DFT results

Calculations on Hg on Ag's site in Ag4Hg4V3O12(AsO4) (space group C2) with r2SCAN, against HSE06's band edges yield an EC − ED of 0.89 eV, an acceptor charge transition level referenced to the VBM of 1.76 eV and a depth of the deepest CTL from the closest band edge of 0.89 eV.
Calculations on interstitial Co in Al7BN8 (space group Cm, #8) with r2SCAN, against HSE06's band edges yield an EC − ED of 2.48 eV, a depth of the deepest CTL from the closest band edge of 2.48 eV and an acceptor charge transition level referenced to the VBM of 4.22 eV.
With r2SCAN, against HSE06's band edges, we obtain for Zn-site Na in ilmenite-type zinc metatitanate (space group R-3, #148) an EC − ED of 4.29 eV, an acceptor charge transition level referenced to the VBM of 0.48 eV and a depth of the deepest CTL from the closest band edge of 0.48 eV.
With r2SCAN, against HSE06's band edges, we obtain for O-site N in SrCu2O2 (space group I41/amd, #141) an EC − ED of 2.56 eV, a dopant acceptor ionisation energy from the valence-band edge of 1.40 eV and a depth of the deepest CTL from the closest band edge of 1.40 eV.
With a hydrogen-like model (on r2SCAN's band mass), we obtain for interstitial S in Cd5ZnO6 (space group C2/m, #12) (remark: a hydrogen-like estimate) an EC − ED of 0.00 eV and a depth of the deepest CTL from the closest band edge of 0.06 eV.